First-principles data

* K2HgSnSe4 (I-42m, #121): DFT-HSE06 lowest optical-branch frequency at the BZ center (negative for an imaginary mode) 38.76 cm^-1
* magnesium indium selenide (MgIn2Se4) (I-42m, #121), under biaxial strain of +0.8% in the (110) plane: HISS lowest optical-branch frequency at the BZ center (negative for an imaginary mode) 68.70 cm^-1
* hexagonal tantalum diboride: optB88-vdW lowest optical-branch frequency at the BZ center (negative for an imaginary mode) 387.6 cm^-1
* rutile SnO2 (P42/mnm): BEEF-vdW lowest optical-branch frequency at the BZ center (negative for an imaginary mode) 110.0 cm^-1